First-principles data

crystal, space group, functional, remark, result
Pd₂SrGe₂, "I4/mmm, tetragonal", DFT (r2SCAN), -, total spin moment 0.00 μB/formula unit
Ir₅Co₃Nb₄, "P2/m, monoclinic", optB88-vdW, another spin order may be lower, magnetic moment 1.11 μB/formula unit
Bi₂Pb₂S₅, "Pnma, orthorhombic", r²SCAN+rVV10, -, magnetic moment 0.00 μB/formula unit
zinc hydroxide, "Cmc2₁, orthorhombic", DFT (r2SCAN), -, net magnetisation per formula unit 0.00 μB
copper pyrophosphate, "Fdd2, orthorhombic", DFT (r2SCAN), -, total magnetic moment per formula unit 0.00 μB
L12 AuPd₃, "Pm3̄m, cubic", OFR2, -, total spin moment 0.00 μB/formula unit
Ti₅Cu₂O₁₁, "P1̄, triclinic", r²SCAN+U, -, net magnetic moment 0.00 μB per formula unit
barium tantalum oxynitride, "Cc, monoclinic", DFT (r2SCAN), -, total spin moment per formula unit 0.00 μB
FeRbCl₃, "Pm3̄m, cubic", DFT (LDA), -, total spin moment per formula unit 0.00 μB
GaAuCr₄C₂, "P6̄m2, hexagonal", DFT (r2SCAN), -, magnetic moment per formula unit 0.33 μB
lithium metathiogermanate, "P6₁, hexagonal", DFT (r2SCAN), -, net magnetic moment 0.00 μB per formula unit
CuMnF4, I4/mcm, DFT (PBE), -, magnetic moment 4.00 μB/formula unit
BiLaO₂I₂, "P4mm, tetragonal", optB86b-vdW, -, total magnetic moment per formula unit 0.00 μB
CsGe, "C2/c, monoclinic", DFT (r2SCAN), -, magnetic moment per formula unit 0.00 μB
TaCoP, Pnma, DFT (r2SCAN), -, net moment 0.74 μB/formula unit
Sc2Nb5Ga3Al20, Cmmm, DFT (r2SCAN), -, magnetic moment 0.00 μB/formula unit
IrNi2Pd3, Amm2, TPSS, another spin order may be lower, magnetic moment 3.16 μB per formula unit
CuZnBS3, Cc, HSEsol, -, magnetic moment 0.00 μB/formula unit
VReFe4, F-43m, DFT (r2SCAN), another spin order may be lower, total magnetic moment 10.27 μB per formula unit
Co₄La₂SbAs₃, "Amm2, orthorhombic", hybrid DFT (HSE06), doubtful: the cell isn't fully relaxed; another spin order may be lower, net moment per formula unit 7.28 μB
CrCsBr₂Cl, "P4/mmm, tetragonal", r²SCAN+rVV10, -, magnetic moment per formula unit 4.0 μB
MnPb₂O₂Cl₂, "I4/mmm, tetragonal", r²SCAN+rVV10, another spin order may be lower, total magnetic moment 4.86 μB per formula unit
Ni3AlSn, P63/mmc, DFT (r2SCAN), -, total spin moment 0.00 μB per formula unit
europium monoxide, "Fm3̄m, cubic", DFT (r2SCAN), -, total magnetization 6.95 μB per formula unit